Simulation summary

| crystal | space group | functional | result |
|---|---|---|---|
| SrYCuFeO₅ | P4/nmm, tetragonal | r2SCAN+U | unit cell volume (18 atoms) 221.0 Å³; volume per atom 12.28 Å³ |
| YNiGa | P6̄m2, hexagonal | optB86b-vdW | unit-cell volume 55.10 Å³; number of formula units Z 1 |
| Pb₃HfTi₂O₉ | P3̄m1, trigonal | GGA-PBEsol | unit cell volume 190.6 Å³; number of formula units Z 1; volume per atom 12.71 Å³ |
| NaLaZr2O6 | Cm | GGA-PBE | cell volume V 286.8 Å³; number of atoms in the cell 20 |